Simulation summary

Calculations on hcp Mg in P63/mmc with r2SCANh (remark: the same as without the splitting, since it has no polar mode) yield a highest zone-centre mode frequency (LO/TO splitting included) of 274 cm⁻¹.